Computed values

## NaFeO2 in P3121, no. 152
HSE06 hybrid DFT results
unit-cell volume (Z = 3): 161.0 Å³

## CsRhS2 in C2/m, no. 12
r2SCAN meta-GGA results
unit-cell volume (Z = 2): 179.6 Å³
volume per atom: 22.45 Å³

## MgVGe in P4/nmm, no. 129
PET-MAD-S 1.6 (machine-learned potential) results
unit-cell volume: 101.0 Å³
number of formula units Z: 2

## Hf5Ta3V4 in I4mm
GGA-PBEsol results
unit-cell volume (24 atoms): 424.0 Å³
volume per atom: 17.67 Å³